When fluorite-type MgH2 is calculated with GAM, the conventional cell volume is 110.0 Å³ and the number of formula units Z is 4.
When K2BiPb3 (R-3m) is calculated with PET-OMat-S (machine-learned potential), the conventional cell volume (hexagonal axes) is 664.3 Å³, the number of atoms in the cell is 18 and the volume per atom is 36.91 Å³.
When Cu2CrBr6 (R3) is calculated with rev-vdW-DF2, the conventional cell volume (hexagonal axes) is 681.7 Å³ and the number of atoms in the cell is 27.
When BaPuO3 (Pnma) is calculated with r²SCAN, the conventional cell volume (Z = 4) is 337.0 Å³.